Calculated properties

HSE06 + spin-orbit coupling predicts that Cu2 Ge1 S2 Se1 (space group Imm2, orthorhombic) has an electron mass in the lightest direction of 0.14 m_e, an electron mass in the heaviest direction of 0.35 m_e, an electron density of states mass of 0.23 m_e, an effective density of conduction states at 300 K of 2.7e+18 per cm³, a hole mass of 0.52 m_e and a hole mass in the lightest direction of 0.24 m_e.

HSE06 + spin-orbit coupling predicts that Mo1 O6 Rh2 (space group P4$_{2}$/mnm, tetragonal) has an electron mass in the lightest direction of 0.72 m_e, an electron mass in the heaviest direction of 0.90 m_e, an electron density of states mass of 0.74 m_e, an effective density of conduction states at 300 K of 1.6e+19 per cm³, a hole mass of 2.1 m_e and a hole mass in the lightest direction of 1.5 m_e.